Computed values

Cu6SnSi (space group Pmm2) was studied in r²SCAN, where its formation energy from the elements equals 0.01 eV atom⁻¹.
rhombohedral Ga5P3Sb2 (space group R3m) (+1.6% uniaxial deformation along [11-20], cell otherwise fixed) was studied in PBEsol, where its nearest-neighbor distance averaged over all atoms equals 2.415 Å, its shortest Ga–neighbor distance in the first coordination shell equals 2.350 Å and its longest Ga bond length in the first coordination shell equals 2.649 Å.